Sc3Co2Ga (space group P4/mmm), -2.4% uniaxial strain along [001] / WC / magnetic moment 0.13 μB per atom
Ca3Ge2P4 (space group P21/c) / DFT-r2SCAN / highest polar longitudinal frequency 395 cm-1
InAl2As3 (space group Cc) / r²SCAN+rVV10 and r²SCAN / largest shear thickness coupling k2 0.0 % / largest clamped film e31f 0.04 C/m² / largest harvesting figure 0 GPa
Pd6AuZn (space group P4/mmm) / DFT-r2SCAN / formation energy -0.20 eV per atom
C4H4GaI3N2 (space group P-1), +0.8% biaxial strain in the (001) plane / DFT (LDA) / electron effective mass 4.96 electron masses
amorphous Si32As24Se44 / r²SCAN+rVV10 (remark: a learned potential made the glass) / electronic dielectric constant 6.26 / static dielectric constant 7.99
NaInGe2Cl8 (space group P-1) / r²SCAN+rVV10 / energy above hull 40 meV/atom / cohesive energy 3.15 eV/atom / density 2.99 g/cm³
SrGa2B2O7 (space group Cmcm) / GW (G₀W₀@r²SCAN) / calculated band gap 7.16 eV